Formula	Space group	Method	Remark	Result
MoInO<sub>4</sub>	Cmmm, orthorhombic	vdW-DF-C09	-	total spin moment 0.99 μB/formula unit
Co<sub>7</sub>Al<sub>3</sub>	P4/mmm, tetragonal	DFT (r2SCAN)	the magnetic order is undecided	net moment per formula unit 8.79 μB
CsZnPuCl<sub>6</sub>	P312, trigonal	r2SCAN+rVV10	-	total spin moment 5.00 μB/formula unit
NpCl<sub>4</sub>	I4<sub>1</sub>/amd, tetragonal	hybrid DFT (HSE06)	-	magnetic moment 3.0 μB/formula unit
BaSr<sub>4</sub>O<sub>5</sub>	C2/m, monoclinic	r2SCAN+rVV10	-	M<sub>tot</sub> 0.00 μB per formula unit
Cu<sub>4</sub>O(PO<sub>4</sub>)<sub>2</sub>	Pnma, orthorhombic	r2SCAN+U	-	M<sub>tot</sub> 1.00 μB per formula unit
Cs<sub>2</sub>AuH<sub>2</sub>I	P4/mmm, tetragonal	r2SCAN+rVV10	-	magnetic moment per formula unit 0.00 μB
K<sub>2</sub>BaMnV<sub>2</sub>O<sub>8</sub>	P-3m1, trigonal	N12	-	magnetic moment per formula unit 5.00 μB
scheelite-type YAsO<sub>4</sub>	I4<sub>1</sub>/a, tetragonal	DFT (r2SCAN)	-	total spin moment 0.00 μB/formula unit
Cu2CrCl6	R3	vdW-DF2	another spin order may be lower	magnetic moment 2.02 μB/formula unit
cubic Laves phase YRh<sub>2</sub>	-	DFT (r2SCAN)	-	M<sub>tot</sub> 0.00 μB per formula unit
La<sub>5</sub>Ru<sub>2</sub>Bi	I4/mcm, tetragonal	DFT (r2SCAN)	-	net magnetic moment 0.00 μB/formula unit
rock salt PaC	-	DFT (r2SCAN)	-	magnetic moment per formula unit 0.00 μB
FeCoPt<sub>2</sub>	P4/mmm, tetragonal	HSE12s	-	total spin moment per formula unit 6.75 μB
olivine Co<sub>2</sub>SiO<sub>4</sub>	-	DFT (PBE)	in its own antiferromagnetic order	magnetic moment 0.00 μB per formula unit
DyICl<sub>2</sub>	C2/m, monoclinic	r2SCAN+rVV10	4f moments left out	magnetic moment 0.00 μB per formula unit
Ta<sub>4</sub>FeGe<sub>3</sub>	I4/mcm, tetragonal	DFT (PBE)	-	net moment 2.41 μB/formula unit
ScVH<sub>4</sub>	P6<sub>3</sub>/mmc, hexagonal	DFT (r2SCAN)	-	total spin moment per formula unit 0.98 μB
ScIn<sub>4</sub>N<sub>5</sub>	P3m1, trigonal	DFT (r2SCAN)	-	magnetic moment 0.00 μB/formula unit
TiTaNbW	F-43m, cubic	DFT (r2SCAN)	-	total spin moment 0.00 μB per formula unit
YFeO<sub>3</sub>	P4mm, tetragonal	DFT (PBEsol)	not the ground state	total spin moment 4.40 μB per formula unit
HfFePd<sub>6</sub>	P4/mmm, tetragonal	DFT (r2SCAN)	not the ground state	total magnetic moment per formula unit 4.43 μB
ZrCu<sub>2</sub>P<sub>2</sub>	P-3m1, trigonal	r2SCAN+rVV10	-	total spin moment 0.00 μB/formula unit
CuMo<sub>2</sub>N<sub>3</sub>	P-6m2, hexagonal	r2SCAN+rVV10	-	total spin moment 0.00 μB per formula unit
D022 NbPd<sub>3</sub>	I4/mmm, tetragonal	r2SCAN+rVV10	-	total magnetic moment per formula unit 0.00 μB
Li<sub>2</sub>AgSi	F-43m, cubic	DFT (r2SCAN)	-	M<sub>tot</sub> 0.00 μB per formula unit
CuPN<sub>2</sub>	P4<sub>2</sub>/mmc, tetragonal	DFT (PBE)	-	magnetic moment 0.00 μB/formula unit
Hg<sub>2</sub>CdBrF<sub>5</sub>	P3m1, trigonal	r2SCAN+D4	-	net moment 0.00 μB/formula unit
AuCrSe<sub>2</sub>	R-3m, rhombohedral	DFT (r2SCAN)	-	magnetic moment per formula unit 0.00 μB
Cs<sub>3</sub>AuO	Pm-3m, cubic	r2SCANh	-	total magnetization per formula unit 0.00 μB
BaFeF4	Cmc21	r2SCAN+D3	in its own antiferromagnetic order	net moment per formula unit 0.00 μB
Na<sub>8</sub>Ag<sub>3</sub>	R-3m, rhombohedral	r2SCAN+rVV10	-	magnetic moment 0.00 μB/formula unit